First-principles data

monoclinic C14H20Cl2N2Na2O7S2 (space group #5) was studied in r2SCAN+rVV10 shifted to the HSE06 gap, where its refractive index at long wavelengths equals 1.72, its electronic permittivity equals 2.94, its refractive index at 589 nm equals 1.75, its birefringence at long wavelengths equals 0.133, its birefringence at 589 nm equals 0.149 and its Abbe number equals 31. Within r2SCAN shifted to the HSE06 gap, monoclinic Li3NpV2S6 (space group #12) is found to have a refractive index at long wavelengths of 2.83, an electronic permittivity of 8.00, a refractive index at 589 nm of 2.53, a birefringence at long wavelengths of 0.713, a birefringence at 589 nm of 1.129 and an onset of direct absorption at 1 per μm of 1.41 eV. PbCl2-type europous chloride was studied in r2SCAN+rVV10 shifted to the HSE06 gap, where its refractive index at long wavelengths equals 1.86, its electronic permittivity equals 3.44, its refractive index at 589 nm equals 1.89, its birefringence at long wavelengths equals 0.005, its birefringence at 589 nm equals 0.004 and its Abbe number equals 28. Within r2SCAN+U shifted to the HSE06 gap, tetragonal Ca3Co(SeO3)4 (space group #88) is found to have a refractive index at long wavelengths of 1.74, an electronic permittivity of 3.03, a refractive index at 589 nm of 1.77, a birefringence at long wavelengths of 0.008, a birefringence at 589 nm of 0.010 and a Abbe number of 39.